Task: estimate the r2SCAN+rVV10 result for Am5S6 (C2/m).
Answer: cell volume (22 atoms) 561.2 Å³

Q: What does r²SCAN give for NbVRu2 (P4/mmm)?
A: The cell volume is 58.32 Å³ and the number of formula units Z is 1.

Q: What does r²SCAN give for MnCo2Pt (P4/mmm)?
A: The cell volume (Z = 1) is 52.48 Å³.

Q: What does PBEsol give for CuPt-ordered InAlP2 (R3m)?
A: The cell volume (hexagonal axes) is 273.7 Å³ and the number of formula units Z is 3.

Task: estimate the PBE result for Cs2CdF4 (I4/mmm).
Answer: cell volume (14 atoms) 311.1 Å³ and volume per atom 22.22 Å³

Q: What does PBEsol give for ordered Sn0.25Si0.75 (P-3m1)?
A: The cell volume is 186.3 Å³, the number of atoms in the cell is 8 and the volume per atom is 23.28 Å³.

Task: estimate the r2SCAN+rVV10 result for NiMn2VO6 (R-3).
Answer: cell volume (hexagonal axes, 60 atoms) 579.6 Å³

Q: What does PBEsol give for diamond-cubic germanium (Fd-3m)?
A: The cell volume (8 atoms) is 183.2 Å³.

Q: What does PET-OMAD-S (machine-learned potential) give for InGaO3 (Cm)?
A: The cell volume (20 atoms) is 239.8 Å³.

Q: What does r2SCANh give for CdAsP (I212121)?
A: The cell volume is 284.9 Å³, the number of formula units Z is 4 and the volume per atom is 23.74 Å³.

Q: What does SevenNet-l3i5 (machine-learned potential) give for Mo2Si5C7 (R3m)?
A: The cell volume (hexagonal axes, Z = 3) is 470.9 Å³.

Task: estimate the r²SCAN result for SrSn2O5 (Pbam).
Answer: cell volume 447.0 Å³ and number of formula units Z 4

Task: estimate the PBEsol result for AgCu4 (I4/mmm).
Answer: cell volume (Z = 2) 124.4 Å³

Q: What does PET-OMat-S (machine-learned potential) give for FePd3Ni4 (I4/mmm)?
A: The cell volume is 203.4 Å³, the number of atoms in the cell is 16 and the volume per atom is 12.71 Å³.

Task: estimate the PET-OMAD-S (machine-learned potential) result for BaCa2Si6 (R-3).
Answer: cell volume (hexagonal axes, Z = 3) 598.6 Å³

Q: What does r²SCAN give for m-Ni4B3?
A: The cell volume (Z = 4) is 233.5 Å³.